Calculated properties

| Crystal | Functional | Work of separation W_sep [J/m2] | Shortest interatomic distance across the interface [Å] | Interfacial dipole shift [eV] |
|---|---|---|---|---|
| TlBr (110) on top of RuSi (110) | r²SCAN+rVV10 | 0.780 | 2.38 | -0.983 |
| RbDyO2 (10-11) on top of ZnSe (110) | r²SCAN+rVV10 | 0.773 | 1.88 | -2.87 |